Simulation summary

Within r2SCAN, a random alloy of Zr0.95Ti0.05O2 (space group P21/c) is found to have a formation energy of -3.71 eV/atom.
Mobile electrons in Ti4La2O11 (space group C2/c) was studied in r²SCAN with spin–orbit coupling (remark: The electrons are so heavy that they may hop rather than move in bands, which the calculation assumes), where its Seebeck coefficient at 600 K (doping 1e+18 per cm³) equals -782 μV/K, its Seebeck coefficient at 600 K (doping 1e+19 per cm³) equals -583 μV/K, its Seebeck coefficient at 600 K (doping 1e+20 per cm³) equals -384 μV/K and its Seebeck coefficient at 600 K (doping 1e+21 per cm³) equals -182 μV/K.